| crystal | symmetry | method | remark | result |
|---|---|---|---|---|
| A15 V3Ge | - | B3LYP | - | net magnetic moment 1.19 μB per formula unit |
| W-Co-Rh compound WCo4Rh4 | Cm, #8 | DFT (r2SCAN) | another spin order may be lower | magnetic moment 8.95 μB per formula unit |
| Mg-Tm compound MgTm | Pm-3m, #221 | DFT (r2SCAN) | other calculations of this phase find no net moment | magnetic moment 1.53 μB/formula unit |
| Li3NiCoMnO6 | C2 | r2SCAN+U | in its own antiferromagnetic order | magnetic moment 0.00 μB per formula unit |
| FeLi3 | Pm-3m | DFT-PBE | another spin order may be lower | total magnetic moment 2.46 μB per formula unit |
| calcium manganese oxide CaMn4O8 | C2/m, #12 | r2SCANh | - | total spin moment 0.00 μB/formula unit |
| BaMo3O10 | P21/c | hybrid DFT (HSE06) | - | total magnetic moment 0.00 μB per formula unit |
| OsOCl3 | P4_2/mnm, #136 | r2SCAN+rVV10 | - | net moment 0.00 μB/formula unit |
| Mn-Rh-Ni-In compound MnRhNiIn | Pmmm, #47 | DFT (r2SCAN) | another spin order may be lower | net magnetic moment per formula unit 4.83 μB |
| tantalum vanadium molybdenum carbide TaVMo2C4 | P-3m1, #164 | DFT (r2SCAN) | - | magnetic moment 0.95 μB per formula unit |
| CrMnGaC | R3m | DFT-PBE | - | net moment 1.99 μB/formula unit |
| FePd7 | Fm-3m | DFT (r2SCAN) | - | magnetic moment 6.01 μB per formula unit |
| Heusler VMn2Al | Fm-3m | BLYP | doubtful | total spin moment 2.00 μB/formula unit |
| CsVTeO6 | P3, #143 | r2SCAN+U | - | net magnetic moment 0.00 μB per formula unit |
| Tm2TeS2 | P-3m1 | DFT (r2SCAN) | 4f moments left out | total spin moment 0.00 μB per formula unit |
| thallium magnesium telluride Tl2Mg5Te8 | I-4m2, #119 | r2SCAN+rVV10 | - | magnetic moment 0.00 μB/formula unit |